First-principles data

When rhombohedral Pd₇Zn₆BaF₄₂ [#148] is calculated with r2SCAN0, the magnetic moment is 0.0 μB per atom.
We ran DFT-HSE06 on K2Mn(SO4)2·2H2O [P-1] and found that its maximum absolute local magnetic moment on Mn (atomic-sphere integration) is 4.30 Bohr magnetons.
When the tetragonal CoTi₄Ge₃(101) surface [#140] (thickness t = 6.6 Å) is calculated with DFT-HSE06, the work function φ is 3.9 eV.
When Nb(110) deposited on Si-terminated La₂SiO₅(010) is calculated with r2SCAN+rVV10, the interfacial spacing d is 1.62 angstrom.